{"formula": "RbBS2", "sg": "R-3c", "xc": "r²SCAN+rVV10", "nearest neighbours (B–S) [Å]": 1.77, "nearest neighbours (Rb–S) [Å]": 3.31}